Calculated properties

Bi3In4S10 (No. 2) by r2SCAN+SOC -> SOC-induced valence-band spin splitting 0.00 meV, spin-splitting parameter α of the valence band 0.00 eV Å, conduction-electron spin splitting 0.00 meV, CB spin-splitting coefficient α 0.00 eV Å
amorphous Ti52Si30La18 oxide by r2SCAN+rVV10 (remark: a learned potential made the glass) -> phonon heat capacity Cv(100 K) in the harmonic approximation 0.224 kJ/(kg K), phonon heat capacity Cv(150 K) in the harmonic approximation 0.344 kJ/(kg K), phonon heat capacity Cv(200 K) in the harmonic approximation 0.440 kJ/(kg K), phonon heat capacity Cv(250 K) in the harmonic approximation 0.514 kJ/(kg K), phonon heat capacity Cv(300 K) in the harmonic approximation 0.572 kJ/(kg K), phonon heat capacity Cv(400 K) in the harmonic approximation 0.651 kJ/(kg K)
beta-lead tellurite, vacancy on the tellurium sublattice (V_{Te}) by r2SCAN with HSE06 band edges (remark: further charges may be stable) -> ε(+/0) − Ev 1.57 eV, Ec − ε(+/0) 2.25 eV, ε(0/2−) − Ev 1.65 eV, Ec − ε(0/2−) 2.18 eV, ε(2−/4−) − Ev 2.08 eV, Ec − ε(2−/4−) 1.74 eV
UNi4Al (No. 216), biaxial ε∥ = +1%, (001) plane by DFT-r2SCAN -> V/N 13 A^3/atom
mullite-type LaMn2O5, (010) facet, outermost layer 2 O, subsurface La by r2SCAN+U -> site-projected magnetic moment of the outermost Mn atoms 2.38 μ_B
SrLa2Ge2Si (Cmcm), (010) surface by DFT-r2SCAN -> adsorption energy of the undissociated N2 molecule with the r²SCAN meta-GGA -1.16 eV
NaTl2F7 (No. 166) by r2SCAN shifted to the HSE06 gap -> ordinary index no at 589 nm (E ⊥ c) 1.65, refractive index along the c axis at 589 nm 1.72
AgFeV2O7 (No. 2) by r2SCAN+U -> Néel temperature 6.5 K, molecular-field ordering temperature 15 K, Weiss constant θ -15 K, bandwidth of the spin-wave dispersion 1.6 meV, maximum magnon propagation speed 0.88 km/s
La4GeAsTe2 (No. 10), biaxial ε∥ = -1%, (010) plane by DFT-r2SCAN -> DOS near EF (about ±0.2 eV) 0.321 states/eV per atom, ΔE vs. the undeformed cell 2.363 meV/atom, average in-plane stress (tensile positive) -1.196 GPa
Sc2Fe (No. 140), nonmagnetic calculation by DFT-r2SCAN -> formation enthalpy 0.2 eV atom⁻¹
cinnabar-type mercuric telluride, -3.6% uniaxial strain parallel to [0001] by DFT-HSE06 -> lowest photon energy hν with α ≥ 10 μm⁻¹ 2.346 eV, R(589 nm) 36.06 %, RI at 589 nm 3.998, extinction coefficient k at 589 nm 0.180, RI at 193 nm 1.078, extinction coefficient k at 193 nm 1.706; vs measured: unstrained HgTe (F-43m): refractive index 3.7
CuAu2 (C2/m) by DFT-PBEsol -> DOS near EF (about ±0.2 eV) 0.273 states/eV per atom
La3ScO (No. 221) by r2SCAN+rVV10 -> La-site Vzz -17.7 ×10²¹ V/m², EFG asymmetry parameter η at the La site 0.00, abs(CQ) for La 88.2 MHz, position of the highest-frequency peak in the lanthanum NQR spectrum 18.9 MHz, Sc-site Vzz 0.00 ×10²¹ V/m², O-site Vzz 0.00 ×10²¹ V/m²
Cs2RbAg3Bi2 (R-3m) by DFT-HSE06 -> calculated band-gap energy 1.5 eV
TlF3 (thallium trifluoride) (No. 204) by DFT-r2SCAN -> n-type DOS effective mass 0.47 m_0, effective density of states for electrons at T = 300 K 8.2e+18 cm^-3, energy difference between the first and second conduction bands 3.61 eV, hole effective mass mp* 1.4 m_0, effective hole mass for density of states calculations 6.6 m_0, effective DOS Nv (T = 300 K) 4.2e+20 cm^-3
Ce5CmN6 (No. 12) by DFT-r2SCAN -> Drude plasma frequency 2.90 eV, rms band velocity at the Fermi level 2.39 ×10⁵ m/s, ρ0λ product 19.7 ×10⁻¹⁶ Ω m², minimum plasma energy ħω_p 2.82 eV, Drude plasma energy (maximum over directions) 2.95 eV, resistivity–mean free path product along the best axis 19.5 ×10⁻¹⁶ Ω m²
Zr2RuSi2 (No. 71), -1% uniaxial strain parallel to [001] by r2SCAN+SOC -> DOS near EF (about ±0.2 eV) 0.518 states/eV per atom, ΔE vs. the undeformed cell 1.512 meV/atom, axial stress under uniaxial loading (tensile positive) -2.929 GPa
Pb2NbO2(SeO3)2Cl (No. 4), niobium antisite on the lead site (Nb_{Pb}), on the 2a site, fractional coordinates 0.31, 0.45, 0.52 by r2SCAN with HSE06 band edges (remark: further charges may be stable) -> ZPL energy for hole capture by the +2 charge state 2.27 eV, structural relaxation energy after a defect of charge +2 captures a hole 0.95 eV, mean energy of the phonons coupled to hole capture by a centre of charge +2 61 meV, PL peak position for radiative hole capture by the +2 charge state 1.33 eV, PL FWHM (300 K, hole capture, initial charge +2) 0.62 eV
VCo2Rh (No. 123) by DFT-r2SCAN -> interband ε2 at 3 eV 22, interband ε2 at 5 eV 7.8
Sn4GeS6 (Cc) by r2SCAN+rVV10 -> average QTAIM atomic volume of Sn 27.0 Å^3, average QTAIM atomic volume of Ge 12.4 Å^3, average QTAIM atomic volume of S 30.5 Å^3
SiO2 (silicon dioxide) (No. 180), electrons as charge carriers by r2SCAN+SOC -> 300 K Seebeck coefficient when doped to 1e+18 carriers per cubic centimeter -411 μV K⁻¹, 300 K Seebeck coefficient when doped to 1e+19 carriers per cubic centimeter -220 μV K⁻¹, 300 K Seebeck coefficient when doped to 1e+20 carriers per cubic centimeter -72 μV K⁻¹
P6/mmm NbAu2(10-10) on R3m InGaZnO4(11-20) by r2SCAN+rVV10 (remark: this method failed a lab check: work of separation) -> separation work 2.98 J m-2
TaRu3Al2 (No. 65) by PET-OMat-S (machine-learned potential) (remark: without LO-TO splitting) -> maximum zone-center phonon frequency (no LO-TO splitting) 332 cm^-1
C22H24CuN4O4 (No. 2) by r2SCAN+rVV10 -> Cu-site Vzz -5.39 ×10²¹ V/m², EFG asymmetry parameter η at the Cu site 0.86, abs(CQ) for Cu 28.6 MHz, position of the highest-frequency peak in the copper NQR spectrum 16.0 MHz
Hf2Rh2Ag (No. 127) by DFT-r2SCAN -> Hf-site Vzz 15.9 ×10²¹ V/m², EFG asymmetry parameter η at the Hf site 0.43, abs(CQ) for Hf 1298 MHz, position of the highest-frequency peak in the hafnium NQR spectrum 273 MHz, Rh-site Vzz 5.25 ×10²¹ V/m², EFG asymmetry parameter η at the Rh site 0.31
KFeAlH6 (No. 149) by DFT-r2SCAN -> energy required to liberate one H2 molecule 0.24 eV per molecule, relative mass loss Δm/m0 for the first H2 release step 2.76 %
V8Ga (No. 139) by DFT-r2SCAN -> volumetric mass density 6.50 g/cm³, ΔE vs. competing phases 34 meV/atom, cohesive energy per atom 4.56 eV atom⁻¹, density of states at the Fermi level 0.98 per eV per atom
BiMnVO5 (No. 2), absolute temperature 300 K by r2SCAN+U -> κL 3.3 W/(m·K), isotopically pure lattice thermal conductivity 3.3 W/(m·K), lattice thermal conductivity including grain-boundary scattering (100 nm grains) 2.3 W/(m·K), lattice thermal diffusivity (D_lat) 1.4 mm²/s, constant-volume heat capacity 2.28 MJ/(m³ K), heat-capacity-weighted anharmonic phonon linewidth as a percentage of frequency 3.0
NiAg (No. 51), FM spin arrangement by DFT-r2SCAN (remark: doubtful: it includes the strain energy of another functional's geometry) -> formation enthalpy 0.3 eV atom⁻¹
C11H12N2O2 (No. 2) by r2SCAN+SOC -> SOC-induced valence-band spin splitting 0.00 meV, spin-splitting parameter α of the valence band 0.00 eV Å, conduction-electron spin splitting 0.00 meV, CB spin-splitting coefficient α 0.00 eV Å
La2O3 (110) (Ia-3)/Au (110) (Fm-3m) stack by r2SCAN+rVV10 (remark: this method missed its lab check) -> static relative permittivity of the film normal to the interface 16.7
Zr2TiO6 (No. 136) by DFT-r2SCAN -> band gap pressure coefficient 18.0 meV/GPa, calculated volume deformation potential of the band gap aV -3.88 eV, calculated dE_g^dir/d ln V -3.35 eV, bulk modulus −V(∂P/∂V) 216 GPa